r²SCAN+rVV10 run on SrSn2As2 (space group R-3m) finished: states at Fermi level with spin-orbit coupling = 0.017 per eV per atom
r2SCAN run on Hf₂NiPt (space group P2₁/m) finished: states at Fermi level with spin-orbit coupling = 0.53 per eV per atom, cohesive energy with spin-orbit coupling = 6.30 eV/atom
r2SCAN run on MgTa₂Ir₂ (space group P4/mbm) finished: states at Fermi level with spin-orbit coupling = 0.57 per eV per atom, cohesive energy with spin-orbit coupling = 6.40 eV/atom
r2SCAN run on Mg₂Pd₈Bi (space group C2/m) finished: states at Fermi level with spin-orbit coupling = 0.36 per eV per atom
r²SCAN+rVV10 run on La₆FeBi₂ (space group Fm-3m) finished: states at Fermi level with spin-orbit coupling = 0.59 per eV per atom
r²SCAN+rVV10 run on NaCuPuTeSe₂ (space group P2₁/m) finished: states at Fermi level with spin-orbit coupling = 0.46 per eV per atom
r²SCAN+U run on Sr₃TiTaO₇ (space group Imm2) finished: states at Fermi level with spin-orbit coupling = 0.11 per eV per atom
r2SCAN run on NaIr2Ga2 (space group P4/mbm) finished: states at Fermi level with spin-orbit coupling = 0.25 per eV per atom
r2SCAN run on Y₂AuAl₆Ge₄ (space group R-3m) finished: states at Fermi level with spin-orbit coupling = 0.22 per eV per atom
r2SCAN run on La2PdAu3Ge4 (space group P-4m2) finished: states at Fermi level with spin-orbit coupling = 0.44 per eV per atom
r2SCAN run on Ta₃W₄Mo₂ (space group P-3m1) finished: states at Fermi level with spin-orbit coupling = 0.39 per eV per atom
r2SCAN run on PdPt2Ag (space group P4/mmm) finished: states at Fermi level with spin-orbit coupling = 1.02 per eV per atom